Al10Si2O19 [#6]; r2SCAN meta-GGA; me* (DOS) 0.65 m_e; effective density of states in the conduction band at 300 K 1.3e+19 cm^-3; energy offset of the second conduction band from the first 0.67 eV; hole effective mass 29 m_e; mh* (DOS) 17 m_e; effective valence band density of states (300 K) 1.8e+21 cm^-3
Rb2TlNi2F7 [#139]; r²SCAN+U; me* (DOS) 5.7 m_e; effective density of states in the conduction band at 300 K 3.4e+20 cm^-3; energy distance to the next-lowest conduction band with the same spin orientation 0.00 eV; hole effective mass 2.0 m_e; mh* (DOS) 4.8 m_e; effective valence band density of states (300 K) 2.6e+20 cm^-3
C18H16O4 [P-1]; r²SCAN+rVV10; me* (DOS) 5.4 m_e; effective density of states in the conduction band at 300 K 3.2e+20 cm^-3; energy offset of the second conduction band from the first 0.19 eV; mh* (DOS) 15 m_e; effective valence band density of states (300 K) 1.4e+21 cm^-3; energy separation between the two highest valence bands 0.28 eV
C11H7Cl2NS [#4]; r²SCAN+rVV10; me* (DOS) 4.7 m_e; effective density of states in the conduction band at 300 K 2.6e+20 cm^-3; energy offset of the second conduction band from the first 0.07 eV; hole effective mass 7.2 m_e; mh* (DOS) 13 m_e; effective valence band density of states (300 K) 1.1e+21 cm^-3
Mg14NiVO16 [#123]; r²SCAN+U; me* (DOS) 14 m_e; effective density of states in the conduction band at 300 K 1.2e+21 cm^-3; energy distance to the next-lowest conduction band with the same spin orientation 0.03 eV; mh* (DOS) 27 m_e; effective valence band density of states (300 K) 3.6e+21 cm^-3; E(VB) − E(VB−1) in the spin channel of the valence-band maximum 0.00 eV
cysteine [#14]; r²SCAN+rVV10; me* (DOS) 4.9 m_e; effective density of states in the conduction band at 300 K 2.7e+20 cm^-3; energy offset of the second conduction band from the first 0.00 eV; hole effective mass 10 m_e; mh* (DOS) 13 m_e; effective valence band density of states (300 K) 1.2e+21 cm^-3
ordered Hg0.5Cd0.5Cl [#166]; r²SCAN+rVV10; me* (DOS) 0.41 m_e; effective density of states in the conduction band at 300 K 6.5e+18 cm^-3; energy offset of the second conduction band from the first 2.41 eV; hole effective mass 0.85 m_e; mh* (DOS) 2.9 m_e; effective valence band density of states (300 K) 1.2e+20 cm^-3
ordered Ba2NBr0.5Cl0.5 [#166]; r²SCAN+rVV10; me* (DOS) 1.3 m_e; effective density of states in the conduction band at 300 K 3.9e+19 cm^-3; energy offset of the second conduction band from the first 0.33 eV; hole effective mass 2.1 m_e; mh* (DOS) 5.1 m_e; effective valence band density of states (300 K) 2.9e+20 cm^-3